r2SCAN+rVV10 with HSE06 band edges predicts that the Bi$_{2}$O$_{2}$S(021)/MoO$_{3}$(100) heterojunction has a valence band discontinuity ΔE$_{v}$ (positive if higher in Bi$_{2}$O$_{2}$S) of 2.57 eV and a conduction band discontinuity ΔE$_{c}$ (positive if higher in Bi$_{2}$O$_{2}$S) of 0.704 eV.
r2SCAN+rVV10 predicts that Fd-3m Ge(110) on P-4m2 InGaAs2(100) [zincblende (110)] (remark: not checked against measurements) has a valence band discontinuity ΔE$_{v}$ (positive if higher in Ge) of 0.38 eV and a conduction band discontinuity ΔE$_{c}$ (positive if higher in Ge) of 0.51 eV.